Simulation summary

tetragonal NbZrCrN3 (I4mm) was studied in DFT (r2SCAN) (remark: doubtful), where its cell volume V equals 129.0 Å³, its number of atoms in the cell equals 12 and its volume per atom equals 10.75 Å³.
orthorhombic BiBa2SbO4Cl2 (Amm2) was studied in WC, where its cell volume V equals 419.9 Å³, its number of atoms in the cell equals 20 and its volume per atom equals 21.00 Å³.